DFT results

AlBO4Pb in No. 62; r2SCAN; computed band gap 3.4 eV